tetragonal Li2CaGeO4 (lithium calcium germanate) [I-42m, #121] (+3% (001) biaxial strain) was studied in DFT-PBEsol, where its bulk modulus B0 equals 81 GPa. Within r²SCAN+rVV10, YAu2ScO4 [P2/m] is found to have a V/N of 14.9 A^3/atom.